Calculated properties

Cd₂Sn₃O₈ (C2/m, No. 12) by r²SCAN0 → unit cell volume (Z = 2) 345.6 Å³
praseodymium monosilicide (Pnma, No. 62) by DFT-r2SCAN → unit cell volume (8 atoms) 198.5 Å³, volume per atom 24.81 Å³
TaNb₂C₃ (P-3m1, No. 164) by PET-OMat-S (machine-learned potential) → unit cell volume 68.21 Å³, number of atoms in the cell 6
PbSb2O6-type CaSb2O6 (P-31m) by revTPSS → unit cell volume (9 atoms) 122.7 Å³, volume per atom 13.64 Å³
TlGeClF₂ (P2₁/m, No. 11) by r²SCAN+rVV10 → unit cell volume (Z = 2) 217.4 Å³
CaSr₃S₄ (Cmmm, No. 65) by DFT-HSE06 → unit cell volume (16 atoms) 422.4 Å³
ThRhAs (P6₃mc, No. 186) by DFT-PBE → unit cell volume (Z = 2) 126.1 Å³
Sr₂AuZn (P2₁/m, No. 11) by DFT-r2SCAN → unit cell volume 242.6 Å³, number of atoms in the cell 8
Hf₃MoC₄ (Pm-3m, No. 221) by MACE-MPA-0 (machine-learned potential) → unit cell volume 95.70 Å³, number of atoms in the cell 8
Li₃BO (R-3m, No. 166) by DFT-r2SCAN → unit cell volume (hexagonal axes, Z = 12) 573.6 Å³
AgCuS (Cmcm) by PET-OMat-S (machine-learned potential) → unit cell volume 227.2 Å³, number of atoms in the cell 12
Bi₃Ge₃O₁₁ (Pn-3, No. 201) by DFT-r2SCAN → unit cell volume (Z = 4) 763.0 Å³, volume per atom 11.22 Å³